First-principles data

According to HSE06+SOC, electrons in CsBr3 (Pnma) (remark: The electrons are so heavy that they may hop rather than move in bands, which the calculation assumes) has a maximum power factor divided by relaxation time at room temperature of 6.2 ×10¹⁰ W/(m K² s), a maximum power factor divided by relaxation time at 600 K of 5.3 ×10¹⁰ W/(m K² s) and a maximum power factor divided by relaxation time at 900 K of 4.1 ×10¹⁰ W/(m K² s). At the r2SCAN+SOC level, p-type carriers in Dy₂O₂CN₂ (P-3m1) shows a maximum power factor divided by relaxation time at room temperature of 17 ×10¹⁰ W/(m K² s), a maximum power factor divided by relaxation time at 600 K of 38 ×10¹⁰ W/(m K² s) and a maximum power factor divided by relaxation time at 900 K of 52 ×10¹⁰ W/(m K² s).